First-principles data

DFT-PBEsol gives zinc-blende SiGe a cell volume V of 170.0 Å³, a number of formula units Z of 4 and a volume per atom of 21.25 Å³.